First-principles data

NiRh9Ir2 (P4/mmm) by r2SCAN meta-GGA -> unit cell volume (12 atoms) 163.1 Å³
WSeBr (R3m) by r2SCAN+rVV10 -> volume of the unit cell (hexagonal axes) 774.4 Å³, number of formula units Z 12
cubic V4GaS8 by DFT (PBEsol) -> cell volume (Z = 4) 870.2 Å³
TiSn3O8 (I-42m) by CHGNet 0.3.0 (machine-learned potential) -> cell volume 276.0 Å³, number of formula units Z 2, volume per atom 11.50 Å³
ordered AlAs0.5Sb0.5 (P-4m2) by PET-MAD-S 1.6 (machine-learned potential) -> volume of the conventional unit cell 83.19 Å³, number of atoms in the cell 4, volume per atom 20.80 Å³
Sc2NS (P63/mmc) by r2SCAN meta-GGA -> unit cell volume 114.8 Å³, number of formula units Z 2
SrSb3 (C2/m) by HSE06 hybrid DFT -> unit cell volume (Z = 4) 540.2 Å³, volume per atom 33.76 Å³
Ta6Zn7 (R-3m) by r2SCAN meta-GGA -> unit cell volume (hexagonal axes, Z = 3) 595.1 Å³, volume per atom 15.26 Å³
Fe2P (P4/nmm) by PET-OMat-S (machine-learned potential) -> volume of the conventional unit cell 67.43 Å³, number of formula units Z 2
MnScTaO5 (Cmc21) by DFT (PBE) -> unit-cell volume (Z = 4) 425.3 Å³
BaBiO2I (Cmcm) by r2SCAN+rVV10 -> unit cell volume 496.4 Å³, number of atoms in the cell 20
MgCdPd3Si (R3m) by r2SCAN meta-GGA -> unit cell volume (hexagonal axes) 291.0 Å³, number of formula units Z 3